Calculated properties

With PBE0, we obtain for K3SmGa3B12S12I in P6322 a unit cell volume (Z = 2) of 1355 Å³. With r2SCAN, we obtain for NiSe in R3m a conventional cell volume (hexagonal axes, Z = 9) of 284.0 Å³. Calculations on AlInGa4Te3S3 in Cm with SCAN+rVV10 yield a unit cell volume of 623.6 Å³ and a number of atoms in the cell of 24. With rVV10, we obtain for Pb$_5$C$_4$Ge in P3m1, #156 a cell volume (Z = 1) of 223.0 Å³. Calculations on Ga$_3$PAs$_2$ in Imm2, #44 with SevenNet-0 (machine-learned potential) yield a unit cell volume of 272.3 Å³, a number of formula units Z of 2 and a volume per atom of 22.69 Å³. Calculations on CsBr in F$\bar{4}$3m, #216 with r2SCAN+rVV10 yield a unit cell volume of 527.4 Å³ and a number of formula units Z of 4. Calculations on δ-WN in P-6m2 with MACE-MPA-0 (machine-learned potential) yield a unit cell volume of 19.67 Å³, a number of atoms in the cell of 2 and a volume per atom of 9.837 Å³. Calculations on K$_2$Pt$_4$Ge$_2$F in R$\bar{3}$m, #166 with r2SCAN yield a unit cell volume (hexagonal axes) of 547.6 Å³ and a number of formula units Z of 3. Calculations on hexagonal Na$_3$Sb in P6$_3$/mmc, #194 with PET-MAD-S 1.6 (machine-learned potential) yield a cell volume of 232.3 Å³ and a number of formula units Z of 2. Calculations on Y2Sc2CSn2 in I4/mmm with PET-OMAD-S (machine-learned potential) yield a cell volume of 313.3 Å³ and a number of formula units Z of 2. With r2SCAN, we obtain for ZnMn$_2$Se$_4$ in Fd$\bar{3}$m, #227 a unit-cell volume (56 atoms) of 1210 Å³ and a volume per atom of 21.61 Å³. Calculations on Zr$_{12}$C$_6$AsP$_2$Se$_3$ in P$\bar{6}$2m, #189 with SevenNet-0 (machine-learned potential) yield a unit cell volume of 394.7 Å³ and a number of atoms in the cell of 24.